DFT results

r²SCAN+U run on monoclinic Ni2Mn3O8 (space group C2/m), (100) slab, Ni-terminated, with 4 O beneath, from the bulk band edges finished: conduction band minimum below the vacuum level = 4.01 eV
PET-MAD-S 1.6 (machine-learned potential) run on tetragonal Ti2N2O (space group I4/mmm) finished: volume per atom = 14.1 Å³/atom
r²SCAN run on ZrTa8Nb2 (space group C2/m) finished: number of 4d electrons per zirconium atom in filled states = 3.2, occupied Zr 4d band center relative to the Fermi level = -1.54 eV, number of 5d electrons per tantalum atom in filled states = 4.0, occupied Ta 5d band center relative to the Fermi level = -1.67 eV, number of 4d electrons per niobium atom in filled states = 4.3, occupied Nb 4d band center relative to the Fermi level = -1.73 eV
r²SCAN+rVV10 shifted to the HSE06 gap run on orthorhombic SrPb2Se3 (space group Immm) finished: calculated absorption edge offset above E_g = 0.18 eV, direct-transition absorption onset at α = 10 × 10⁴ cm⁻¹ = 2.19 eV, η_max of an ideal 0.5 μm thick solar cell (direct transitions only) = 21.3 %